Computed values

MACE-MPA-0 (machine-learned potential) gives Ru3CuAl6 [Amm2, #38] a minimum optical phonon frequency ω_min at the Γ point (imaginary modes negative) of 74.76 1/cm.
r2SCAN+rVV10 predicts that Mo2TiS5Se [Cm, #8] has a minimum optical phonon frequency ω_min at the Γ point (imaginary modes negative) of 67.39 1/cm.
MACE-MPA-0 (machine-learned potential) predicts that MgHg3Se2Te2 [Cmmm, #65] has a minimum optical phonon frequency ω_min at the Γ point (imaginary modes negative) of -76.22 1/cm.
CHGNet 0.3.0 (machine-learned potential) gives WO3 [Pbcn, #60] (-0.5% uniaxial strain along [100]) a minimum optical phonon frequency ω_min at the Γ point (imaginary modes negative) of 29.10 1/cm.
PET-OMAD-S (machine-learned potential) gives CsKPdGe2 [P-6m2, #187] (-1% biaxial strain in the (10-10) plane) a minimum optical phonon frequency ω_min at the Γ point (imaginary modes negative) of 17.54 1/cm.
SevenNet-l3i5 (machine-learned potential) predicts that V4GaGe [P4/mmm] (+2% biaxial strain in the (001) plane) has a minimum optical phonon frequency ω_min at the Γ point (imaginary modes negative) of 103.3 1/cm.
PET-OMAD-S (machine-learned potential) gives Sr3Tl2As4 [C2/m, #12] a minimum optical phonon frequency ω_min at the Γ point (imaginary modes negative) of 34.51 1/cm.
r2SCAN predicts that rocksalt InN (+4.5% shear strain between [110] and [001]) has a minimum optical phonon frequency ω_min at the Γ point (imaginary modes negative) of 280.7 1/cm.
HSE06 predicts that BaSrPtGa [R3m, #160] has a minimum optical phonon frequency ω_min at the Γ point (imaginary modes negative) of 52.62 1/cm.
PBEsol predicts that Zn4NiAu [P4/mmm, #123] (on the lattice of Pt4NiAu) has a minimum optical phonon frequency ω_min at the Γ point (imaginary modes negative) of 30.42 1/cm.
SevenNet-l3i5 (machine-learned potential) gives Mn2O3 [R-3, #148] (-3% biaxial strain in the (0001) plane) (remark: doubtful) a minimum optical phonon frequency ω_min at the Γ point (imaginary modes negative) of 55.25 1/cm.
PET-OMAD-S (machine-learned potential) gives HgPb3Se3Te [R3m, #160] (at 6 GPa) a minimum optical phonon frequency ω_min at the Γ point (imaginary modes negative) of 29.80 1/cm.